Cs2SiAs2 (space group Ibam, No. 72), mobile holes (h⁺) by r²SCAN+SOC => maximum power factor divided by relaxation time at 300 K 4.4 ×10¹⁰ W/(m K² s), maximum power factor divided by relaxation time at 600 K 13 ×10¹⁰ W/(m K² s), maximum power factor divided by relaxation time at 900 K 18 ×10¹⁰ W/(m K² s)